First-principles data

According to PBEsol+DMFT at 600 K with a fixed double counting, Fe<sub>2</sub>Co<sub>2</sub>Al in R-3m has a magnetic ions' share of the states at the poorer edge of the gap by DMFT, taken as 0 if there is no gap or a wide band sets it of 0.00 %.
At the vdW-DF-cx level, BaCrNiAs<sub>2</sub> in I-4m2 (at p = 4 GPa) shows a density of states within about 0.2 eV of the Fermi level of 0.508 states/eV per atom, a spin polarisation near the Fermi level of 60.34 % and a largest spin moment on one atom of 2.237 μB.
According to r²SCAN, NiPdCu<sub>4</sub> in P4/mmm has a computed band gap of 0.00 eV.
At the r²SCAN + SOC level, Y<sub>2</sub>Fe<sub>17</sub>C<sub>3</sub> in R-3m shows a magnetic anisotropy constant of -0.74 MJ/m³, a magnetic anisotropy energy of -0.075 meV per magnetic atom and a spin magnetisation of 1.78 T. Experimentally, Y2Fe17C3 (phase not stated) has a magnetic anisotropy constant of -0.3 MJ/m³ and a saturation magnetisation of 1.26 T.
According to r²SCAN, Pt<sub>7</sub>RuN<sub>16</sub> in R-3 has a density of 12.48 g/cm³, an energy above competing phases of 398 meV/atom, a cohesive energy of 4.73 eV/atom and a states at Fermi level of 0.27 per eV per atom.
At the r²SCAN level, Rb<sub>2</sub>GdYO<sub>4</sub> in P-3m1 shows an energy above hull of 1 meV/atom, a cohesive energy of 5.53 eV/atom and a density of 5.75 g/cm³.
According to r²SCAN+U+rVV10, Ca3Cu8O11 in Pmmn has a bulk modulus of 67 GPa.
At the HSE06 level, Tl<sub>2</sub>RhNp<sub>3</sub>O<sub>12</sub> in P1 shows a computed band gap of 1.41 eV.
According to HSE06, La at the W position in δ-WN (sublattice concentration 1/18) has a substitution energy of -1.93 eV.
According to HSE06, the complex formed by F at the C position and Ga at the Si position in 4H-SiC in P6<sub>3</sub>mc has a transition level above valence band (+2/0) of 1.60 eV and a transition level below conduction band (+2/0) of 1.54 eV.
At the HSE06 level, Cs2MnVBr6 in Fm-3m shows a computed least direct gap of 3.07 eV.
At the r²SCAN+rVV10 level, SrZnSb<sub>2</sub> in I4/mmm shows a reflectance (450 nm) of 46 %, a reflectance (550 nm) of 31 %, a reflectance (633 nm) of 26 % and a reflectance (650 nm) of 26 %.
At the HSE06 level, MnFe3Ga4 in P4/mmm (on the lattice of MnFe3Al4) shows a computed band gap of 0.00 eV.
At the PBEsol level, MgTiIrZn in F-43m shows a lowest optical phonon at the zone centre (negative if imaginary) of 111.7 cm⁻¹, an electron-phonon coupling constant λ of 0.520 and an electrons' mean free path at 300 K of 2.867 nm.
According to WC, BaFePtO<sub>6</sub> in P-31c (FM ordering) (remark: doubtful: it includes the strain energy of another functional's geometry) has a formation energy of -1.32 eV/atom.
According to r²SCAN+rVV10, ThSe (100) on top of Cu<sub>2</sub>CdSiTe<sub>4</sub> (001) (remark: this method failed a lab check: work of separation) has a work of separation of 1.10 J/m².